SevenNet-0 (machine-learned potential) gives Sn2AgSe3 (No. 71) (under biaxial strain of +2% in the (001) plane) a total energy per atom referenced to zero strain of 4.731 meV atom⁻¹ and an average in-plane stress (tensile positive) of 1.490 GPa.
rVV10 predicts that Fe3Cr5 (No. 65) has a net magnetization of 0.67 Bohr magnetons per atom.
r2SCAN + spin-orbit coupling gives Co4NbTi5 (No. 123) a spin part of the magnetisation of 0.29 T.
DFT-r2SCAN gives Ga8RhSc2 (No. 123) an enthalpy of formation of -0.56 eV/atom.
r2SCAN + spin-orbit coupling gives electrons as charge carriers in GaCdSbSe (No. 160) (remark: The undoped crystal's own electrons and holes change the coefficient by 10 μV/K or more up to 10¹⁸ per cm³ at 900 K, and the second set's often at heavier doping and lower temperature too. Those values hang on the gap, and on giving electrons and holes the same relaxation time. r2SCAN usually makes a gap too narrow. HSE06 gives these bands a gap of 0.74 eV) a maximum PF/τ at 600 K with a Seebeck coefficient of at least 100 μV/K in magnitude of 2.6 ×10¹⁰ W/(m K² s).
HSE06 with r2SCAN's spin-orbit shift gives a bilayer with MoS2 on top of CdI2 a computed energy gap of CdI2 of 3.12 eV and a computed energy gap of MoS2 of 2.07 eV.
r2SCAN+rVV10 gives RhAuCl4 (No. 15) an effective hole mass 4° away from the [10−1] direction of 2.8 m_0, an effective hole mass 2° away from the [101] direction of 9.2 m_0 and a hole eff. mass (b direction) of 31 m_0.
DFT-r2SCAN gives Ca2Cu6As5 (I4/mmm) an interband contribution to ε_2 at 3 eV of 13 and an interband contribution to ε_2 at 5 eV of 8.0.